Simulation summary

r2SCAN gives CaCr2Al10 (P4/nmm, #129) a DOS(EF) of 0.39 per eV per atom. r2SCAN predicts that Zr6O (P2221, #17) has a mean atomic volume of 20.4 Å³/atom.